[PBEsol+SOC] C49 HfGe2: plasma energy = 3.4 eV, root mean square Fermi speed = 0.51 ×10⁶ m/s, coupling weighted logarithmic mean phonon energy = 16 meV, coupling weighted root mean square phonon energy = 19 meV, lambda times mean square phonon energy = 120 meV², phonon energy below which half of lambda lies = 16 meV
[r²SCAN] PrAgSb2 in P4/nmm: plasma energy (a) = 5.5 eV, plasma energy (c) = 1.4 eV
[r²SCAN] Ge7 Zr10 in P-31m, No. 162: plasma energy (a) = 1.8 eV, plasma energy (c) = 3.5 eV
[GGA-PBEsol] Mn1 Pt6 Sc1 in P4/mmm, No. 123: plasma energy (carriers by spin, majority) = 3.8 eV, states at Fermi level (carriers by spin, majority) = 0.49 per eV per atom, electron phonon coupling lambda (carriers by spin, majority) = 0.34, transport electron phonon coupling (carriers by spin, majority) = 0.35, plasma energy (carriers by spin, minority) = 3.3 eV, states at Fermi level (carriers by spin, minority) = 0.33 per eV per atom
[r²SCAN] TiRh4Zn2Al in P4/mmm: plasma energy (a) = 3.9 eV, plasma energy (c) = 4.3 eV
[PBEsol+SOC] HfCuGe in I4/mmm: plasma energy = 4.2 eV, root mean square Fermi speed = 0.65 ×10⁶ m/s, coupling weighted logarithmic mean phonon energy = 16 meV, coupling weighted root mean square phonon energy = 19 meV, lambda times mean square phonon energy = 63 meV², phonon energy below which half of lambda lies = 16 meV
[r²SCAN] As2 Ni1 Zr2 in P63/mmc, No. 194: plasma energy = 2.3 eV, root mean square Fermi speed = 0.48 ×10⁶ m/s, states of both spins at Fermi level = 0.16 per eV per atom, electron phonon coupling lambda = 0.18, transport electron phonon coupling = 0.19, phonon energy below which half of the transport coupling lies = 16 meV
[PBEsol+SOC] Pd3 Te4 in Fd-3m, No. 227: plasma energy = 3.5 eV, root mean square Fermi speed = 0.42 ×10⁶ m/s, states of both spins at Fermi level = 0.64 per eV per atom, electron phonon coupling lambda = 0.47, transport electron phonon coupling = 0.47, phonon energy below which half of the transport coupling lies = 10 meV
[r²SCAN] Ge4 Ho3 Pd4 in Immm, No. 71: plasma energy = 3.1 eV, root mean square Fermi speed = 0.33 ×10⁶ m/s, states of both spins at Fermi level = 0.60 per eV per atom, electron phonon coupling lambda = 0.60, transport electron phonon coupling = 0.60, phonon energy below which half of the transport coupling lies = 12 meV
[r²SCAN] Ru3 V1 Y2 in P63/mmc, No. 194: plasma energy = 2.7 eV, root mean square Fermi speed = 0.29 ×10⁶ m/s, states of both spins at Fermi level = 0.58 per eV per atom, electron phonon coupling lambda = 0.85, transport electron phonon coupling = 0.69, phonon energy below which half of the transport coupling lies = 13 meV
[r²SCAN] Ge1 Sc4 Se3 in I4/mmm, No. 139: plasma energy (a) = 4.5 eV, plasma energy (c) = 3.6 eV
[r²SCAN] B2 Ru2 Sm1 in Fddd, No. 70: plasma energy = 2.9 eV, root mean square Fermi speed = 0.37 ×10⁶ m/s, states of both spins at Fermi level = 0.33 per eV per atom, electron phonon coupling lambda = 0.37, transport electron phonon coupling = 0.40, phonon energy below which half of the transport coupling lies = 15 meV
[r²SCAN] Er1 Mg1 Sn1 in I4/mmm, No. 139: plasma energy = 3.2 eV, root mean square Fermi speed = 0.54 ×10⁶ m/s, coupling weighted logarithmic mean phonon energy = 14 meV, coupling weighted root mean square phonon energy = 17 meV, lambda times mean square phonon energy = 59 meV², phonon energy below which half of lambda lies = 16 meV
[GGA-PBEsol] Ge3 Ni4 Si1 in P21/m, No. 11: plasma energy = 5.0 eV, root mean square Fermi speed = 0.67 ×10⁶ m/s, states of both spins at Fermi level = 0.27 per eV per atom, electron phonon coupling lambda = 0.21, transport electron phonon coupling = 0.25, phonon energy below which half of the transport coupling lies = 18 meV
[PBEsol+SOC] Al1 Cu1 Ir1 Mg3 Y3 in P-6, No. 174: plasma energy = 3.0 eV, root mean square Fermi speed = 0.30 ×10⁶ m/s, states of both spins at Fermi level = 0.82 per eV per atom, electron phonon coupling lambda = 0.43, transport electron phonon coupling = 0.53, phonon energy below which half of the transport coupling lies = 12 meV
[r²SCAN] gamma-CuBe: plasma energy = 9.7 eV, root mean square Fermi speed = 1.22 ×10⁶ m/s, states of both spins at Fermi level = 0.23 per eV per atom, electron phonon coupling lambda = 0.32, transport electron phonon coupling = 0.36, phonon energy below which half of the transport coupling lies = 21 meV
[r²SCAN] La2Rh2Au in Cmmm: plasma energy (a) = 4.0 eV, plasma energy (b) = 4.0 eV, plasma energy (c) = 3.5 eV
[PBEsol+SOC] LaPtIn in P-62m: plasma energy = 2.9 eV, root mean square Fermi speed = 0.34 ×10⁶ m/s, states of both spins at Fermi level = 0.67 per eV per atom, electron phonon coupling lambda = 0.43, transport electron phonon coupling = 0.46, phonon energy below which half of the transport coupling lies = 10 meV
[r²SCAN] P3 Pd4 Y2 in I-4m2, No. 119: plasma energy = 2.9 eV, root mean square Fermi speed = 0.49 ×10⁶ m/s, coupling weighted logarithmic mean phonon energy = 9.8 meV, coupling weighted root mean square phonon energy = 16 meV, lambda times mean square phonon energy = 140 meV², phonon energy below which half of lambda lies = 9.4 meV
[PBEsol+SOC] Ca1 Sn1 Zn1 in P63mc, No. 186: plasma energy (a) = 2.4 eV, plasma energy (c) = 1.6 eV
[PBEsol+SOC] HfAu3 in Pmmn: plasma energy (a) = 4.3 eV, plasma energy (b) = 5.3 eV, plasma energy (c) = 3.4 eV
[r²SCAN] Ir1 Ni1 Ti1 Zn1 in I-4m2, No. 119: plasma energy (a) = 2.2 eV, plasma energy (c) = 7.4 eV
[r²SCAN] Sr4GaSi3 in Pmm2: plasma energy = 2.2 eV, root mean square Fermi speed = 0.47 ×10⁶ m/s, coupling weighted logarithmic mean phonon energy = 15 meV, coupling weighted root mean square phonon energy = 19 meV, lambda times mean square phonon energy = 72 meV², phonon energy below which half of lambda lies = 14 meV
[PBEsol+SOC] Mo1 W3 in Immm, No. 71: plasma energy = 7.1 eV, root mean square Fermi speed = 0.83 ×10⁶ m/s, coupling weighted logarithmic mean phonon energy = 20 meV, coupling weighted root mean square phonon energy = 22 meV, lambda times mean square phonon energy = 140 meV², phonon energy below which half of lambda lies = 21 meV